First-principles data

La2MgPtO6 (space group P21/c), La on Pt's site, in the growth that favours it most; r2SCAN with HSE06 band edges (remark: further charges may be stable); formation energy at the VBM for charge state 0: 3.63 eV; formation energy at the VBM for charge state -1: 4.23 eV
Ni-Rh-Ir compound Ni<sub>2</sub>RhIr<sub>2</sub> (space group Cmcm, #63), (021) surface; DFT (r2SCAN); surface energy σ: 2.38 J m⁻²
Eu<sub>2</sub>ZnCoO<sub>2</sub>S<sub>2</sub> (space group P3m1, #156); r2SCAN+U; Curie temp.: 127 K; T<sub>MFA</sub>: 249 K; Weiss temperature θ<sub>W</sub>: -106 K; magnon bandwidth W: 53 meV; spin-wave stiffness: 31 meV Å²; exchange stiffness constant A<sub>ex</sub>: 0.96 pJ/m
barium indium selenide BaIn<sub>2</sub>Se<sub>4</sub> (space group I422, #97); r2SCAN+rVV10; volume per atom: 31.0 Å³/atom